DFT results

Compound & Symmetry & System & Functional & Remark & Result & lab value \\
\hline
glassy Sb₁₃Te₈₇ (at.%) & - & - & r²SCAN+rVV10 & a learned potential made the glass & constant-volume specific heat (harmonic approximation, 100 K) 0.170 J g⁻¹ K⁻¹; constant-volume specific heat (harmonic approximation, 150 K) 0.183 J g⁻¹ K⁻¹; constant-volume specific heat (harmonic approximation, 200 K) 0.189 J g⁻¹ K⁻¹; constant-volume specific heat (harmonic approximation, 250 K) 0.192 J g⁻¹ K⁻¹; constant-volume specific heat (harmonic approximation, 300 K) 0.193 J g⁻¹ K⁻¹; constant-volume specific heat (harmonic approximation, 400 K) 0.195 J g⁻¹ K⁻¹ & - \\
trigonal Mo₃V₂Nb₄ (11-20) & P-3m1 & thickness t = 6.7 Å & HSE06 hybrid DFT & - & work function Φ 4.76 eV & - \\
tetragonal Os₂NdSi₂ & I4/mmm & - & r2SCAN meta-GGA & metallic, and in good metals electrons carry most of the heat & ratio of bulk to shear moduli (K/G) 1.66; longitudinal sound velocity 5.05 km s⁻¹; shear wave velocity 2.91 km s⁻¹; average elastic wave velocity vm 3.24 km s⁻¹; Debye temperature 372 K; minimum lattice thermal conductivity 0.90 W/mK & - \\
MnFeCd & Pnma & - & SevenNet-l3i5 (machine-learned potential) & - & cell volume per atom 15.6 Å^3/atom & - \\
monoclinic PaSr₂Tl₃S₆ & C2/m & - & r²SCAN+rVV10 & - & modulus of elasticity in shear 21.8 GPa; E 55.7 GPa; Poisson's ratio 0.28; calculated density 5.98 g/cc; K 41.4 GPa; A^U 0.69 & - \\
monoclinic NpPd₂Cs₂Te₄ & C2/m & - & HSE06 hybrid DFT & - & computed band gap 0.00 eV & - \\
monoclinic AgMoO₆P & P2₁/c & point defect Ta_Mo, atomic position 4e: 0.38, 0.6, 0.13 & r²SCAN with HSE06 band edges & - & N_unpaired (q = 0) 1; N_unpaired (q = -1) 0.00 & - \\
orthorhombic TlK₂I₃ & Immm & - & r²SCAN shifted to the HSE06 gap + spin-orbit coupling & - & direct-transition absorption onset at α = 1 × 10⁴ cm⁻¹ 3.48 eV; computed absorption threshold measured from the band-gap energy 0.01 eV; direct-transition absorption onset at α = 10 × 10⁴ cm⁻¹ 3.54 eV; direct-transition absorption coefficient α(589 nm) 0.00 per μm; ideal solar cell efficiency η (thickness L = 0.5 μm, direct absorption) 1.3 % & - \\
cubic SrF₂ & - & - & SevenNet-l3i5 (machine-learned potential) & - & E_form -3.99 eV/atom & formation enthalpy = -1217 kJ/mol, or -4.204 eV/atom (298.15 K) \\
ZrSb4O12 & I4/mmm & - & r²SCAN shifted to the HSE06 gap & - & index of refraction at 589 nm for light polarized perpendicular to the c-axis 2.02; refractive index for 589 nm light polarised parallel to the c-axis 2.06 & - \\
monoclinic NbCrCa₂O₆ (010) & P2₁/c & - & r²SCAN+U & - & surface formation energy 1.53 J/m2 & - \\
La2CdIn5 & I4/mmm & - & r2SCAN meta-GGA & - & interband ε2 at 0.5 eV 31; interband ε2 at 0.75 eV 34; interband ε2 at 1 eV 60; interband ε2 at 1.25 eV 59; interband ε2 at 1.5 eV 38; interband ε2 at 2 eV 19 & - \\
I4/mmm Gd2BiO2(101) on Fm-3m Cu(111), fit 4 & - & - & r²SCAN+rVV10 & - & separation work 1.33 J/m2; minimum interfacial distance 2.58 Å; work function difference (Gd₂BiO₂ minus Cu) -1.06 eV & - \\
monoclinic C₄H₁₂N₆NiS₂ & P2₁/c & - & r²SCAN+rVV10 & - & E_form -0.12 eV/atom & - \\
TlNpBr5 & C2/c & - & r²SCAN+rVV10 & - & electron effective mass mn* (density of states) 11 m_0; 300 K effective density of conduction-band states NC 9.2e+20 per cm³; CB1–CB2 separation within the CBM spin channel 0.01 eV; effective mass (holes) 2.9 m_0; mh* (DOS) 2.9 m_0; effective DOS Nv (T = 300 K) 1.2e+20 per cm³ & - \\
SrMg2Ag & Cmcm & - & r2SCAN meta-GGA & - & E_form -0.20 eV/atom & - \\